First-principles data

With GGA-PBEsol, we obtain for Co2P (Fm-3m) a volume of the conventional unit cell (Z = 4) of 132.3 Å³ and a volume per atom of 11.03 Å³.

With MACE-MPA-0 (machine-learned potential), we obtain for A15 Nb3Ga a cell volume of 138.3 Å³ and a number of atoms in the cell of 8.

Calculations on Z phase (NbCrN) with MACE-MPA-0 (machine-learned potential) yield a cell volume V (Z = 2) of 67.97 Å³.

With r2SCAN+rVV10, we obtain for Sc3MgAl (Cmcm) a conventional cell volume (20 atoms) of 433.2 Å³.

Calculations on Mn3Zn2Ge5 (Amm2) with r2SCAN meta-GGA yield a unit cell volume of 2784 Å³ and a number of formula units Z of 16.

With GGA-PBEsol, we obtain for Sc2AgMg (Cmcm) a unit cell volume (16 atoms) of 330.3 Å³.

With GGA-PBEsol, we obtain for La2PtSe (R-3m) a volume of the unit cell (hexagonal axes, 12 atoms) of 328.7 Å³ and a volume per atom of 27.39 Å³.

With GGA-PBE, we obtain for rock-salt YAs a cell volume (Z = 4) of 197.7 Å³.